* Cs2Zn3GeP4 [C222]: HSE calculated band gap 0.73 eV
* C8H7N3S2 [P212121]: r2SCAN+rVV10 E_hull 125 meV per atom, crystal binding energy relative to isolated atoms 5.00 eV atom⁻¹, density 1.66 g/cc